Calculated properties

| Crystal | Functional | Position of the ²E level [eV] | Position of the ⁴T_2g absorption band [eV] | Optical emission energy [eV] |
|---|---|---|---|---|
| Rb2NaAlF6:Cr³⁺ at 1 GPa | embedded-cluster CASCI(3,5) on r²SCAN orbitals | 1.968 | 1.778 | 1.451 |